DFT results

AlScBi₂O₆ (space group No. 146)
functional: PBEsol
volume of the conventional unit cell (hexagonal axes): 366.9 Å³
number of formula units Z: 3

In₃CuSc₃Si₂ (space group No. 189)
functional: HSE06
volume of the conventional unit cell (Z = 1): 173.1 Å³
volume per atom: 19.23 Å³

Cu₂RhCoSc₄ (space group No. 166)
functional: r²SCAN
volume of the conventional unit cell (hexagonal axes, 24 atoms): 397.2 Å³

CdBaGeS₄ (space group No. 43)
functional: r²SCAN+rVV10
volume of the conventional unit cell: 5905 Å³
number of atoms in the cell: 224

Mg2CdSe2Te (space group Cmc21)
functional: PET-OMAD-S (machine-learned potential)
volume of the conventional unit cell: 692.2 Å³
number of atoms in the cell: 24
volume per atom: 28.84 Å³

Al₄SbAs₃ (space group No. 215)
functional: PBE+D3(BJ)
volume of the conventional unit cell: 197.1 Å³
number of formula units Z: 1

BaGe₂ (space group No. 191)
functional: r²SCAN
volume of the conventional unit cell: 85.02 Å³
number of atoms in the cell: 3

CoAu2InSn (space group P3m1)
functional: PBE
volume of the conventional unit cell: 104.8 Å³
number of formula units Z: 1
volume per atom: 20.95 Å³

LiMnVO4 (space group Imma)
functional: r²SCAN+rVV10
volume of the conventional unit cell: 286.7 Å³
number of atoms in the cell: 28
volume per atom: 10.24 Å³

ZrHf₂N (space group No. 65)
functional: HSE06
volume of the conventional unit cell (8 atoms): 141.7 Å³

InZr₂N (space group No. 166)
functional: MACE-MPA-0 (machine-learned potential)
volume of the conventional unit cell (hexagonal axes): 211.2 Å³
number of atoms in the cell: 12

PbBaGeS₄ (space group No. 11)
functional: r²SCAN+rVV10
volume of the conventional unit cell (Z = 2): 365.8 Å³
volume per atom: 26.13 Å³